Tl₂SiS₄ (P1̄) | r2SCAN+rVV10 | bulk modulus: 24 GPa
Ba₂HoCu₃O₆ (P4/mmm) | DFT-r2SCAN | bulk modulus: 106 GPa
SnB₂O₃F₂ (P31m) | DFT-r2SCAN | bulk modulus: 64 GPa
CoNi3V2Si6 (Fmm2) | PET-OMat-S (machine-learned potential) | bulk modulus: 158 GPa
Bi₂Te₂O₇ (C2/m) | DFT-r2SCAN | bulk modulus: 34 GPa
La₂C₂O (C2/c) | DFT-r2SCAN | bulk modulus: 74 GPa
Sr₂Te₂S₅ (P1̄) | r2SCAN+rVV10 | bulk modulus: 33 GPa
Cu3CoRh2O6 (C2/m) | r2SCAN+U | bulk modulus: 186 GPa
BaCu₂Au₃ (P6/mmm) | DFT-r2SCAN | bulk modulus: 90 GPa
BaLa₄O₆ (C2/m) | DFT-r2SCAN | bulk modulus: 109 GPa
RuOF2 (C2/c) | DFT-r2SCAN | bulk modulus: 42 GPa
SrLa2Te4 (I-42d) | DFT-r2SCAN | bulk modulus: 45 GPa